[DFT (r2SCAN)] orthorhombic ZrCaTeO₆ (Pna2₁, #33): cell volume = 459.7 Å³, number of atoms in the cell = 36
[DFT (r2SCAN)] orthorhombic Pt₂Si₃ (Pnma, #62): cell volume (Z = 4) = 320.6 Å³, volume per atom = 16.03 Å³
[DFT (r2SCAN)] tetragonal Rh₂CaSrN₂ (P4̄m2, #115): cell volume = 103.6 Å³, number of formula units Z = 1
[r2SCAN+rVV10] trigonal stannous bromide (SnBr₂) (P3̄m1, #164): cell volume = 101.2 Å³, number of atoms in the cell = 3